With DFT-r2SCAN, we obtain for intermetallic Ce2CoRu (Pmmn) a resistivity–mean free path product along the worst axis of 22.1 ×10⁻¹⁶ Ω m². With DFT-r2SCAN, we obtain for intermetallic Mn3Pd2Au6 (C2/m) a resistivity–mean free path product along the worst axis of 17.3 ×10⁻¹⁶ Ω m² and a current spin polarization of 48 %.